First-principles data

| crystal | space group | functional | net magnetic moment per formula unit [μB] |
|---|---|---|---|
| CoMnO2(BO3) | #14 | r2SCAN meta-GGA | 0.00 |
| Y4HfIn5 | #123 | r2SCAN meta-GGA | 0.00 |
| Cu2TcCl6 | #148 | r2SCAN+rVV10 | 0.00 |
| CaPtSi | P213 | r2SCAN meta-GGA | 0.00 |
| Tl2InUS4 | #10 | r2SCAN+rVV10 | 2.77 |
| Nb36RhSi23 | #25 | r2SCAN meta-GGA | 0.00 |
| K3NaAu2As2 | #12 | r2SCAN+rVV10 | 0.00 |
| In3Ga5O12 | Ia-3d | HSE06+D3 | 0.00 |